At the hybrid DFT (HSE06) level, the fluorine vacancy in LiSbF6 in R-3 shows a (+/0) CTL above the VBM of 4.66 eV, a donor ionization energy (+/0) of 3.11 eV, an acceptor ionization energy (0/−) of 5.76 eV and a (0/−) CTL below the CBM of 2.01 eV.